With HSE06, we obtain for Zn₂NI (Pnma) a computed least direct gap of 3.05 eV.
Calculations on K₂ThB₂O₆ (R-3m) with HSE06 yield a computed least direct gap of 5.56 eV, a computed band gap with spin-orbit coupling of 5.56 eV and a computed least direct gap with spin-orbit coupling of 5.56 eV.
With HSE06, we obtain for Li2Pb(OH)6 (P21/c) a computed least direct gap of 4.24 eV, a computed band gap with spin-orbit coupling of 4.19 eV and a computed least direct gap with spin-orbit coupling of 4.25 eV.
Calculations on Hg₂GeS (R3m) with HSE06 yield a computed least direct gap of 1.13 eV, a computed band gap with spin-orbit coupling of 0.39 eV and a computed least direct gap with spin-orbit coupling of 1.04 eV.
Calculations on BaYb(CN2)Cl2 (Cm) with HSE06 yield a computed least direct gap of 2.84 eV, a computed band gap with spin-orbit coupling of 2.17 eV and a computed least direct gap with spin-orbit coupling of 2.22 eV.
Calculations on ZnPo (F-43m) with HSE06+D3 yield a computed least direct gap of 0.62 eV, a computed band gap with spin-orbit coupling of 0.00 eV, a density of 7.50 g/cm³ and an energy above competing phases of -255 meV/atom. Experimentally, ZnPo (F-43m) has a density of 7.2 g/cm³ (sphalerite).
Calculations on C₁₅H₁₂N₆O₃Zn (P-1) with r²SCAN+rVV10 yield a computed least direct gap of 3.01 eV.
With HSE06, we obtain for C₆H₄N₂S₂ (P2₁/c) a computed least direct gap of 3.40 eV and a computed band gap with spin-orbit coupling of 3.39 eV.
With HSE06, we obtain for CoGeB₂O₆ (R-3) a computed least direct gap of 4.96 eV.
With HSE06, we obtain for V₂CdO₄ (I4₁/a) a computed least direct gap of 2.94 eV.
With HSE06, we obtain for ordered Cd₀.₅Zn₀.₅As₂ (F222) a computed least direct gap of 1.63 eV and a computed band gap with spin-orbit coupling of 1.13 eV.
Calculations on Ca(OH)2 (P-3m1) with PBE yield a computed least direct gap of 4.09 eV.
Calculations on C₈H₇BaNO₅ (P-1) with HSE06 yield a computed least direct gap of 3.81 eV and a computed band gap with spin-orbit coupling of 3.76 eV.
With HSE06, we obtain for TaAlCaO₅ (C2/c) a computed least direct gap of 5.65 eV, a computed band gap with spin-orbit coupling of 5.54 eV and a computed least direct gap with spin-orbit coupling of 5.61 eV.
With HSE06, we obtain for stannite HgCu₂GeS₄ (I-42m) a computed least direct gap of 1.09 eV. As measured, HgCu2GeS4 (high-temperature orthorhombic, Pmn21) has a band gap of 1.6 eV.
Calculations on C₁₂H₁₂N₂O₆ (P-1) with HSE06 yield a computed least direct gap of 3.82 eV and a computed band gap with spin-orbit coupling of 3.82 eV.